Calculated properties

- UNiGa5 (P4/mmm): DFT (PBEsol) (remark: not the ground state) volume of the unit cell 116.6 Å³, number of atoms in the cell 7, volume per atom 16.66 Å³
- Se (Pmma): vdW-DF2 volume of the unit cell 107.3 Å³, number of atoms in the cell 4, volume per atom 26.82 Å³